We ran r²SCAN on Cr$_{2}$Si (space group Cmcm, No. 63) and found that its density is 5.81 g/cm^3, its decomposition energy (negative if stable) is 69 meV/atom, its E$_{coh}$ per atom is 4.01 eV atom⁻¹ and its density of states at the Fermi level is 0.47 per eV per atom. When NbV$_{3}$S$_{8}$ (space group Cm, No. 8) is calculated with r²SCAN, the density is 3.57 g/cm^3, the decomposition energy (negative if stable) is 36 meV/atom and the E$_{coh}$ per atom is 4.74 eV atom⁻¹. When non-crystalline HfTiTaSiO$_{x}$ (Hf:Ti:Ta:Si = 48:19:18:15) is calculated with r2SCAN+rVV10 (remark: a learned potential made the glass), the density is 7.168 g/cm^3, the modulus of elasticity in tension is 120.903 GPa, the ⟨CN_cation⟩ is 5.781, the bond length (mean) is 1.999 Å and the E$_{form}$ is -3.375 eV atom⁻¹. When Bi$_{2}$Te (space group P-3m1, No. 164) is calculated with optB86b-vdW, the density is 8.64 g/cm^3, the decomposition energy (negative if stable) is 9 meV/atom and the density of states at the Fermi level is 0.05 per eV per atom. We ran r²SCAN on K$_{2}$[B(OH)$_{3}$](C$_{4}$H$_{2}$O$_{4}$) (space group P2$_{1}$2$_{1}$2$_{1}$, No. 19) and found that its density is 1.91 g/cm^3, its decomposition energy (negative if stable) is 100 meV/atom and its E$_{coh}$ per atom is 4.96 eV atom⁻¹. We ran r²SCAN on Ca$_{2}$PdWO$_{6}$ (space group P2$_{1}$/c, No. 14) and found that its density is 6.35 g/cm^3, its decomposition energy (negative if stable) is 121 meV/atom and its E$_{coh}$ per atom is 5.74 eV atom⁻¹. When non-crystalline HfTiTaO$_{x}$ (Hf:Ti:Ta = 59:24:17) is calculated with r2SCAN+rVV10 (remark: a learned potential made the glass), the density is 7.99 g/cm^3. We ran r2SCAN+U on Sc$_{2}$GaTiO$_{5}$ (space group C2/m, No. 12) and found that its density is 4.00 g/cm^3, its decomposition energy (negative if stable) is 63 meV/atom and its density of states at the Fermi level is 0.04 per eV per atom. We ran r2SCAN+rVV10 on non-crystalline ZrLaHfO$_{x}$ (Zr:La:Hf = 58:25:17) (remark: a learned potential made the glass) and found that its density is 6.247 g/cm^3, its modulus of elasticity in tension is 111.269 GPa, its ⟨CN_cation⟩ is 6.454, its bond length (mean) is 2.220 Å and its E$_{form}$ is -3.702 eV atom⁻¹. We ran r²SCAN on Hf$_{4}$Mn$_{3}$Co (space group P2/m, No. 10) and found that its density is 11.3 g/cm^3. When amorphous Zr51Si29P20 is calculated with r²SCAN (remark: a learned potential made the glass), the density is 5.450 g/cm^3 and the E$_{form}$ is -0.864 eV atom⁻¹. We ran r2SCAN+rVV10 on arsenic dioxide (space group Pnma, No. 62) and found that its density is 4.42 g/cm^3, its decomposition energy (negative if stable) is -6 meV/atom and its E$_{coh}$ per atom is 4.20 eV atom⁻¹.